Computed values

When BeZnSe2 (space group R3m, no. 160) is calculated with PBEsol on HSE06 bands+SOC (remark: doubtful), the hole mobility at 300 K (in the basal plane) is 161.9 cm²/(V s), the hole mobility at 300 K (along c) is 54.51 cm²/(V s), the hole mobility at 300 K (along the stress) is 54.51 cm²/(V s) and the hole mobility at 300 K (across the stress, on average) is 161.9 cm²/(V s).

When GaBAs2 (space group R3m, no. 160) is calculated with PBEsol on HSE06 bands+SOC (remark: doubtful: the result may have an error that comes from the set-up or the analysis), the hole mobility at 300 K (in the basal plane) is 1258 cm²/(V s), the hole mobility at 300 K (along c) is 448.0 cm²/(V s), the hole mobility at 300 K (in the strained plane, on average) is 853.2 cm²/(V s) and the hole mobility at 300 K (normal to the strained plane) is 1258 cm²/(V s).